Calculated properties

compound & symmetry & theory & result \\
\hline
Sc3Mg3PdAu2 & P-62m & r²SCAN & unit cell volume 177.9 Å³; number of formula units Z 1; volume per atom 19.77 Å³ \\
monoclinic TaNb₅S₈ & Pm & GGA-PBEsol & unit cell volume 262.0 Å³; number of formula units Z 1; volume per atom 18.72 Å³ \\
tetragonal DyCuOTe & P4/nmm & r²SCAN & unit cell volume (8 atoms) 148.0 Å³ \\
trigonal SnGe₄C & P3m1 & PET-MAD-S 1.6 (machine-learned potential) & unit cell volume (6 atoms) 126.1 Å³ \\
tetragonal Co₂MnSi & P4/mmm & r²SCAN & unit cell volume (4 atoms) 43.80 Å³; volume per atom 10.95 Å³ \\
trigonal SnMoSe₄ & P3m1 & vdW-DF & unit cell volume (Z = 1) 162.1 Å³ \\
tetragonal Cs₃W₂Co₄As₆ & I4/mmm & r²SCAN & unit cell volume 680.1 Å³; number of atoms in the cell 30 \\
hexagonal NaBaP & P6̄2m & r²SCAN+rVV10 & unit cell volume 252.5 Å³; number of atoms in the cell 9 \\
trigonal WHfS₂Te₂ & P3̄m1 & r²SCAN+D3(BJ) & unit cell volume (Z = 2) 266.8 Å³; volume per atom 22.23 Å³ \\
tetragonal sodium tetraiodoindate (NaInI₄) & I4̄ & r²SCAN+rVV10 & unit cell volume (Z = 2) 541.7 Å³ \\
Ba4SiGeS4Se4 & Pm & MACE-MPA-0 (machine-learned potential) & unit cell volume (14 atoms) 426.9 Å³ \\
cubic Ca₂La & Fd3̄m & r²SCAN & unit cell volume 1062 Å³; number of atoms in the cell 24 \\
cubic TiGa₃ & Pm3̄m & r²SCAN & unit cell volume (Z = 1) 61.68 Å³ \\
monoclinic CaLa₃Fe₄O₁₂ & Pm & r²SCAN+U & unit cell volume (20 atoms) 237.4 Å³ \\
pyrite-type palladium diantimonide & - & PET-OMat-S (machine-learned potential) & unit cell volume 283.5 Å³; number of formula units Z 4 \\
cubic Ni₂MnSb & Pm3̄m & GGA-PBEsol & unit cell volume 220.9 Å³; number of formula units Z 4; volume per atom 13.81 Å³ \\